Calculated properties

The (001) surface of Ni8Al [I4/mmm] (5.2 Å film) was studied in PBEsol+DMFT, where its γel equals 237.06 mJ/(mol K²).
cubic BaNbO3 was studied in PBEsol+DMFT, where its γel equals 4.230 mJ/(mol K²).